Computed values

Calculations on wurtzite AlAs [P63mc] with GGA-PBEsol yield a lowest optical phonon at the zone centre (negative if imaginary) of 67.02 cm⁻¹, a mean lattice thermal conductivity at 300 K of 61.17 W/(m K), a lattice thermal conductivity across the c axis at 300 K of 60.78 W/(m K), a lattice thermal conductivity along the c axis at 300 K of 61.94 W/(m K) and a mean lattice thermal conductivity at 300 K with a single isotope of each element of 61.17 W/(m K). In experiments on AlAs (F-43m), the thermal conductivity is 0.8 W/(cm K) (300 K). In experiments on AlAs (zincblende, F-43m), the thermal conductivity is 0.91 W/(cm K) (300 K) and the thermal conductivity is 91 W/(m K) (298 K).